Computed values

## cubic LiCu3S2 (Pn-3m, No. 224)
r2SCAN meta-GGA results
conventional cell volume: 169.6 Å³
number of formula units Z: 2

## orthorhombic Li3OI (Cmcm, No. 63)
r²SCAN+D4 results
cell volume (20 atoms): 325.4 Å³

## rock-salt AgF
r2SCAN meta-GGA results
cell volume: 119.0 Å³
number of atoms in the cell: 8

## AgIn5 (P4/mmm)
PET-OMAD-S (machine-learned potential) results
conventional cell volume (Z = 1): 141.9 Å³
volume per atom: 23.65 Å³